DFT results

r2SCAN+rVV10 predicts that Ti2NbMo3 (space group R-3m) has a conventional cell volume (hexagonal axes) of 307.8 Å³ and a number of formula units Z of 3.
r2SCAN predicts that rhombohedral Mg3CdPt6Si2 (space group R3m) has a volume of the conventional unit cell (hexagonal axes, 36 atoms) of 582.4 Å³.
PBE predicts that hexagonal Dy3IrAl3Si2 (space group P-62m) has a volume of the conventional unit cell (9 atoms) of 174.5 Å³.
PBEsol gives tetragonal Ti2Ni (space group I4/mmm) a cell volume V of 84.70 Å³ and a number of atoms in the cell of 6.
PBEsol predicts that trigonal Nb4V2Mo3 (space group P-3m1) has a unit cell volume of 141.4 Å³ and a number of formula units Z of 1.
r2SCAN gives hexagonal Sc2Zr3Ge3B (space group P63/mcm) a volume of the unit cell of 323.5 Å³ and a number of atoms in the cell of 18.
PET-OMat-S (machine-learned potential) predicts that tetragonal Fe2CoNi (space group P4/mmm) has a volume of the unit cell of 45.79 Å³, a number of atoms in the cell of 4 and a volume per atom of 11.45 Å³.
r2SCAN+rVV10 predicts that monoclinic Cs2TiTe2S (space group C2/m) has a volume of the conventional unit cell of 1015 Å³ and a number of formula units Z of 4.